Simulation summary

In₄Ga₄P₃As₅ (P3m1, No. 156)
functional: DFT-PBE
volume of the unit cell: 408.3 Å³
number of formula units Z: 1

Cu₂HgPbS₂Te₂ (Fmm2, No. 42)
functional: DFT-r2SCAN
volume of the unit cell: 848.2 Å³
number of formula units Z: 4

Mo2O5F2 (Cm)
functional: r2SCAN+rVV10
volume of the unit cell: 241.4 Å³
number of formula units Z: 2

Bi₂CdIrO₈ (Cmmm, No. 65)
functional: DFT-r2SCAN
volume of the unit cell: 320.9 Å³
number of atoms in the cell: 24

cubic perovskite PbHfO₃
functional: DFT-PBE
volume of the unit cell: 71.23 Å³
number of atoms in the cell: 5

Pb₅Si₃C₄ (Pm, No. 6)
functional: PET-OMat-S (machine-learned potential)
volume of the unit cell (Z = 1): 276.8 Å³
volume per atom: 23.07 Å³

TlCuHfSeS₂ (Cmcm, No. 63)
functional: DFT-r2SCAN
volume of the unit cell (24 atoms): 544.1 Å³

LiPbP3O9 (P-1)
functional: DFT-r2SCAN
volume of the unit cell: 355.9 Å³
number of formula units Z: 2

SrSiN₂ (I4̄2d, No. 122)
functional: DFT-PBEsol
volume of the unit cell: 208.0 Å³
number of formula units Z: 4
volume per atom: 13.00 Å³

Sc₄Pd₄Ag₃Au (Imm2, No. 44)
functional: DFT-r2SCAN
volume of the unit cell: 423.1 Å³
number of atoms in the cell: 24
volume per atom: 17.63 Å³

GaTi₂TaO₈ (P2₁/m, No. 11)
functional: r2SCANh
volume of the unit cell (Z = 2): 253.7 Å³

TaRh (P4/mmm, No. 123)
functional: DFT-r2SCAN
volume of the unit cell (Z = 1): 31.34 Å³